| Crystal | Space group | Functional | Energy of formation [eV per atom] |
|---|---|---|---|
| Hf2Mo2CN3 | P-6m2 | PBEsol | -0.91 |